Task: estimate the PBE+U result for monoclinic Mn₂TeO₄ (P2₁/c).
Answer: unit-cell volume (28 atoms) 430.4 Å³ and volume per atom 15.37 Å³

Q: What does r2SCAN0 give for monoclinic potassium metasilicate (K₂SiO₃) (P2₁/c)?
A: The unit cell volume (72 atoms) is 1187 Å³.

Q: What does rSCAN give for cubic indium (In) (Fm3̄m)?
A: The unit-cell volume (4 atoms) is 106.0 Å³.

Q: What does r²SCAN give for Ni2MnS3 (R3m)?
A: The unit cell volume (hexagonal axes, 18 atoms) is 269.3 Å³ and the volume per atom is 14.96 Å³.

Q: What does SevenNet-l3i5 (machine-learned potential) give for rhombohedral ZnRhF₆ (R3̄)?
A: The cell volume V (hexagonal axes, Z = 3) is 310.0 Å³ and the volume per atom is 12.91 Å³.

Q: What does HSE12+SOC give for cubic CdAl₂ (Fm3̄m)?
A: The unit cell volume is 254.0 Å³ and the number of formula units Z is 4.

Task: estimate the PBE result for monoclinic magnesium antimonide (Mg₃Sb₂) (C2/m).
Answer: cell volume V (10 atoms) 266.2 Å³

Q: What does r²SCAN give for Fe₂AlB₂ MAB phase?
A: The volume of the unit cell (Z = 2) is 90.40 Å³ and the volume per atom is 9.040 Å³.

Task: estimate the r²SCAN result for rhombohedral In₃Ga₄Sb₄As₃ (R3m).
Answer: cell volume V (hexagonal axes, 42 atoms) 1212 Å³

Q: What does PBEsol give for hexagonal BaAu₂ (P6/mmm)?
A: The conventional cell volume (Z = 1) is 81.32 Å³.

Task: estimate the PBEsol result for hexagonal bismuth antimonide (BiSb) (P6₃mc).
Answer: cell volume 159.3 Å³, number of atoms in the cell 4 and volume per atom 39.83 Å³

Task: estimate the PET-OMat-S+D3(BJ) (machine-learned potential) result for orthorhombic H₅NCl₂ (Imm2).
Answer: cell volume V (16 atoms) 218.2 Å³ and volume per atom 13.63 Å³

Task: estimate the r²SCAN result for monoclinic Na₃Ag₂AuC₆ (C2/m).
Answer: unit cell volume (Z = 2) 437.6 Å³ and volume per atom 18.23 Å³

Q: What does r2SCAN+U give for cubic manganese difluoride (MnF₂) (Fm3̄m)?
A: The volume of the conventional unit cell is 138.5 Å³ and the number of atoms in the cell is 12.

Q: What does r²SCAN give for cubic Ba₃RaF₈ (Pm3̄m)?
A: The unit cell volume is 243.4 Å³ and the number of formula units Z is 1.

Task: estimate the r²SCAN result for MgZn2-type ScRe₂.
Answer: conventional cell volume (12 atoms) 205.6 Å³

Q: What does r²SCAN give for Zn3Se2S (Cmc21)?
A: The volume of the conventional unit cell is 520.3 Å³ and the number of formula units Z is 4.

Q: What does r²SCAN give for rhombohedral LaPdCuLi (R3m)?
A: The unit cell volume (hexagonal axes) is 241.4 Å³, the number of atoms in the cell is 12 and the volume per atom is 20.12 Å³.

Q: What does r²SCAN give for triclinic Ba₃Sr₄La₃Gd₃NiTe₁₂ (P1)?
A: The volume of the unit cell is 946.9 Å³, the number of atoms in the cell is 26 and the volume per atom is 36.42 Å³.

Q: What does PET-OMat-S (machine-learned potential) give for marcasite lithium superoxide (Pnnm)?
A: The unit-cell volume is 54.90 Å³ and the number of formula units Z is 2.

Q: What does r²SCAN give for Ta2MoCN2 (P-6m2)?
A: The cell volume V (6 atoms) is 64.68 Å³.

Q: What does r²SCAN give for monoclinic SrAgO₂ (C2/m)?
A: The unit cell volume is 246.6 Å³ and the number of formula units Z is 4.

Q: What does r2SCAN+rVV10 give for galena (PbS) (Fm-3m)?
A: The unit cell volume is 210.2 Å³ and the number of formula units Z is 4.

Q: What does PBEsol give for rhombohedral Zr₂Ti₂VN₅ (R3̄m)?
A: The unit cell volume (hexagonal axes) is 303.8 Å³ and the number of formula units Z is 3.